Computed values

ZnTbRbTe3 (Cmcm, orthorhombic) by r2SCAN+rVV10 => formation energy -1.28 eV per atom
gadolinium bromotungstate (P-1, triclinic), at 300 K by DFT-r2SCAN => cubic forces at classical thermal displacements percent of harmonic 15
Y3RhIr2ZnIn2 (Amm2) by DFT-r2SCAN => permittivity at 633 nm (ε1) -1.8, permittivity at 633 nm (ε2) 16
FeAg3Br2F6 (C2, monoclinic) by DFT-HSE06 => sizes of the largest moments within atomic spheres (Fe) 4.06 μB, sizes of the largest moments within atomic spheres (Ag) 0.43 μB, sizes of the largest moments within atomic spheres (Br) 0.29 μB
Cr2U2C3 (C2/m, monoclinic) by DFT-r2SCAN => density 12.10 g/cm³, energy above competing phases -57 meV/atom, cohesive energy 6.07 eV/atom, states at Fermi level 0.70 per eV per atom
Al8Au4CaSi (I4/mmm, tetragonal) by DFT-r2SCAN => states at Fermi level with spin-orbit coupling 0.22 per eV per atom
Pt3Sc2Si2 (Pbam, orthorhombic) by r2SCAN+SOC (remark: The undoped crystal's own electrons and holes change the coefficient by 10 μV/K or more up to 10²¹ per cm³ at 300 K, up to 10²¹ at 600 K and up to 10²¹ at 900 K, and the second set's often at heavier doping and lower temperature too. Those values hang on the overlap, and on giving electrons and holes the same relaxation time. HSE06 gives these bands no gap) => undoped Seebeck coefficient (a, 300 K) -15 μV/K, undoped Seebeck coefficient (a, 600 K) -36 μV/K, undoped Seebeck coefficient (a, 900 K) -43 μV/K, undoped Seebeck coefficient (b, 300 K) 24 μV/K, undoped Seebeck coefficient (b, 600 K) 37 μV/K, undoped Seebeck coefficient (b, 900 K) 43 μV/K
LaInH6 (R-3m) by r2SCAN+rVV10 => formation energy -0.06 eV per atom
Ba2Ag2TeSF2 (P4mm) by DFT-r2SCAN => formation energy -2.22 eV per atom
Nb15Mn (Cmmm) by MACE-MPA-0 (machine-learned potential) => bulk modulus 165 GPa
InZnAgTi (P4mm, tetragonal) by HISS => density of states within about 0.2 eV of the Fermi level 0.364 states/eV per atom, mean Fermi velocity 6.044 10⁵ m/s
Al3NaRb2F12 (P21/m, monoclinic) by DFT-HSE06 => calculated least direct gap 9.35 eV, calculated band gap with spin-orbit coupling 9.35 eV
BaP2 (P21/c, monoclinic), at 300 K by r2SCAN+rVV10 => lattice thermal conductivity within one 100 nm grain (a) 0.72 W/(m K), lattice thermal conductivity within one 100 nm grain (b) 0.66 W/(m K), lattice thermal conductivity within one 100 nm grain (c) 0.71 W/(m K)
Al2NiTi3N(211) slab (Fd-3m, cubic), no spin by DFT-r2SCAN => surface energy 2.38 J/m²
Ca2GaIrO6 (P21/c) by DFT-r2SCAN => mean phonon frequency (Ca) 214 cm-1, mean phonon frequency (Ga) 216 cm-1, mean phonon frequency (Ir) 200 cm-1, mean phonon frequency (O) 418 cm-1
Ti2ZrN (C2/m, monoclinic) by vdW-DF3-opt2 => calculated band gap 0.00 eV
AuPd3NiFe (Pmmm, orthorhombic), 1 + 1 superlattice by EAM (force field) => bulk modulus 175 GPa
HfULiS4 (Imma, orthorhombic) by DFT-r2SCAN => sizes of spin moments (with spin-orbit coupling, U) 2.19 μB
RhSrGe3 (I4mm, tetragonal) by DFT-r2SCAN => vibrational free energy (50 K) 26 meV/atom, vibrational free energy (100 K) 21 meV/atom, vibrational free energy (200 K) 0.0 meV/atom, vibrational free energy (298 K) -33 meV/atom, vibrational free energy (600 K) -178 meV/atom, vibrational free energy (1000 K) -429 meV/atom
FePtInO5 (P1) by r2SCAN+U => density 8.26 g/cm³, energy above competing phases 81 meV/atom
Cd2CaBr6 (C2/m, monoclinic) by r2SCAN+SOC => valence spin splitting 0.00 meV, valence spin splitting coefficient α 0.00 eV Å, conduction spin splitting 0.00 meV, conduction spin splitting coefficient α 0.00 eV Å
In2Fe2O7 (Fd-3m, cubic) by r2SCAN+U => site moments (Fe) 3.56 μB
CuZrHfSc (P4mm, tetragonal) by DFT-r2SCAN => states at the Fermi level per eV per atom of its element (Sc 3d) 1.34, states at the Fermi level per eV per atom of its element (Hf 5d) 0.76, states at the Fermi level per eV per atom of its element (Zr 4d) 1.05, states at the Fermi level per eV per atom of its element (Cu 3d) 0.10
CdNa2Br4 (Cmmm, orthorhombic) by r2SCAN+rVV10 => energy above hull 5 meV/atom, cohesive energy 2.83 eV/atom, density 4.01 g/cm³
ZrTi7Ni5 (Imm2) by DFT-r2SCAN => mean Bader basin volume (Zr) 17.7 Å³, mean Bader basin volume (Ti) 12.6 Å³, mean Bader basin volume (Ni) 16.8 Å³
Ti6RuBi2 (P-62m), 99Ru Mössbauer spectrum by DFT-r2SCAN => isomer shift against Ru metal (Ru) 0.41 mm/s, quadrupole coupling (Ru) 1.23 mm/s, field gradient Vzz (Ru) 15.8 ×10²¹ V/m², field gradient's asymmetry (Ru) 0.01
KHSe (R3m, rhombohedral) by HSE03 => lowest optical phonon at the zone centre (negative if imaginary) 80.31 cm⁻¹
Mo7TeF48 (Im-3m, cubic) by HSE06+D3 => calculated band gap with spin-orbit coupling 6.22 eV, density 2.76 g/cm³, energy above competing phases 24 meV/atom
GaAu3Sr2Ge4 (P-4m2, tetragonal) by DFT-r2SCAN => unscreened plasma energy of free electrons 4.23 eV, least unscreened plasma energy over polarisations 2.61 eV, lowest plasmon 13.01 eV, sunlight absorbed by an opaque piece 40 %, daylight through a 10 nm film 28 %, width of hyperbolic range 0.00 eV
Sc4LaS6 (Cmcm, orthorhombic) by DFT-HSE06 => calculated band gap 0.00 eV
C10H14CdN4O4 (P-1, triclinic) by r2SCAN+rVV10 => field gradient Vzz (Cd) -9.78 ×10²¹ V/m², field gradient's asymmetry (Cd) 0.82
Sn4Mn4Pr3 (Immm, orthorhombic) by DFT-r2SCAN => states at the Fermi level 0.52 per eV per atom